Calculated properties

| Crystal | Symmetry | Method | Result |
|---|---|---|---|
| YTiNbO6 | Pna21 | r2SCAN+U | cell volume V 421.6 Å³; number of formula units Z 4 |
| Sr3Sc2P4 | C2/c | DFT-r2SCAN | unit cell volume 998.6 Å³; number of atoms in the cell 36 |
| orthorhombic RbSrRh<sub>4</sub>As<sub>4</sub> | #65 | DFT-r2SCAN | cell volume 420.0 Å³; number of formula units Z 2; volume per atom 21.00 Å³ |
| Ta2NbCN2 | Cm | SevenNet-l3i5 (machine-learned potential) | unit-cell volume 270.3 Å³; number of formula units Z 4; volume per atom 11.26 Å³ |